Simulation summary

Q: What does GFN1-xTB (tight binding) give for rhombohedral As$_2$B$_5$P$_2$Sb (space group R3m)?
A: The volume is 13.3 Å³/atom.

Task: estimate the DFT (r2SCAN) result for Y2GaP (space group Cmcm).
Answer: shear modulus 50 GPa and Young's modulus 124 GPa